PdCu3 (Pmm2) was studied in DFT-PBEsol, where its cell volume V equals 49.13 Å³ and its number of atoms in the cell equals 4.

Within r2SCAN+rVV10, CaSn4Te5 (R-3m) is found to have a cell volume V (hexagonal axes, 30 atoms) of 965.4 Å³ and a volume per atom of 32.18 Å³.

GaBAsSb (R3m) was studied in DFT-PBEsol, where its cell volume V (hexagonal axes) equals 233.6 Å³ and its number of atoms in the cell equals 12.

Cs2AuCuTe2 (C2/m) was studied in PET-OMat-S+D3(BJ) (machine-learned potential), where its cell volume V (Z = 2) equals 498.9 Å³.

Within DFT-PBEsol, IrRh2Al3 (Cmmm) is found to have a cell volume V of 158.5 Å³, a number of atoms in the cell of 12 and a volume per atom of 13.20 Å³.

Within PET-OMat-S (machine-learned potential), AuAg2Ga (P-6m2) is found to have a cell volume V (Z = 1) of 70.89 Å³ and a volume per atom of 17.72 Å³.

Zn5Cd3S2Se4Te2 (Cm) was studied in MACE-MPA-0 (machine-learned potential), where its cell volume V equals 851.9 Å³, its number of formula units Z equals 2 and its volume per atom equals 26.62 Å³.

Fe3Mn2Pt4Cu3 (P2/m) was studied in DFT-PBEsol, where its cell volume V equals 154.9 Å³, its number of formula units Z equals 1 and its volume per atom equals 12.90 Å³.

LiTaN2 (I-42d) was studied in DFT-r2SCAN, where its cell volume V equals 209.9 Å³ and its number of atoms in the cell equals 16.

L12 LuPt3 was studied in DFT-PBE, where its cell volume V (Z = 1) equals 68.12 Å³.

Zr2FeIr2CuAl2 (P-4m2) was studied in DFT-r2SCAN, where its cell volume V equals 123.1 Å³, its number of formula units Z equals 1 and its volume per atom equals 15.39 Å³.

Within DFT-PBEsol, Hf2ZrTaSi2 (Fmm2) is found to have a cell volume V (Z = 4) of 423.1 Å³.